First-principles data

At the SevenNet-l3i5 (machine-learned potential) level, CrC (space group Fm-3m) shows a volume of the unit cell of 69.16 Å³, a number of formula units Z of 4 and a volume per atom of 8.645 Å³. At the HSE12s level, orthorhombic Fe3 Ir2 Ni6 Pd1 (space group Pmm2) (remark: doubtful: the cell isn't fully relaxed) shows a volume of the conventional unit cell of 157.4 Å³ and a number of atoms in the cell of 12. According to DFT (r2SCAN), cubic Au4 Bi1 Pb1 (space group F-43m) has a conventional cell volume (24 atoms) of 520.6 Å³. At the DFT (r2SCAN) level, monoclinic Co1 N4 Ta1 Zn3 (space group Pm) shows a cell volume V of 1032 Å³ and a number of formula units Z of 8. At the DFT (r2SCAN) level, monoclinic Pt5 Si2 (space group C2/c) shows a volume of the conventional unit cell of 423.1 Å³, a number of atoms in the cell of 28 and a volume per atom of 15.11 Å³. At the DFT (r2SCAN) level, rhombohedral Hg4 S1 Te3 (space group R3m) shows a unit cell volume (hexagonal axes) of 795.7 Å³, a number of formula units Z of 3 and a volume per atom of 33.16 Å³. According to hybrid DFT (HSE06), tetragonal Pb4 S2 Se1 Te1 (space group P4mm) has a conventional cell volume of 239.0 Å³, a number of formula units Z of 1 and a volume per atom of 29.87 Å³. At the DFT (PBE) level, In2PAs (space group P-4m2) shows a volume of the conventional unit cell (4 atoms) of 111.5 Å³. According to optB88-vdW, monoclinic Ag1 F4 K2 (space group C2/m) has a cell volume V (Z = 2) of 234.1 Å³. At the hybrid DFT (HSE06) level, CaTa7O9 (space group P4/mmm) shows a unit cell volume of 211.8 Å³ and a number of formula units Z of 1. At the hybrid DFT (HSE06) level, orthorhombic Al2 Ga2 Rh1 Ru3 Ta4 (space group Imm2) shows a unit cell volume of 361.2 Å³, a number of atoms in the cell of 24 and a volume per atom of 15.05 Å³. At the HSEsol level, monoclinic Ag6 Au1 Bi5 Cl36 Cs12 (space group C2/m) shows a volume of the unit cell (Z = 2) of 3648 Å³ and a volume per atom of 30.40 Å³.